Computed values

We ran r²SCAN on ZrPdAgAl (No. 216) and found that its E above hull is 86 meV/atom, its E<sub>coh</sub> is 4.58 eV atom⁻¹, its N(E<sub>F</sub>) is 0.37 per eV per atom, its bare Sommerfeld coefficient is 3.44 mJ/(mol K²) and its calculated density is 8.02 g/cc. When BaLaGa (P4/nmm) is calculated with r²SCAN+rVV10, the E above hull is 63 meV/atom, the E<sub>coh</sub> is 3.56 eV atom⁻¹, the N(E<sub>F</sub>) is 0.82 per eV per atom, the bare Sommerfeld coefficient is 5.82 mJ/(mol K²) and the calculated density is 5.31 g/cc.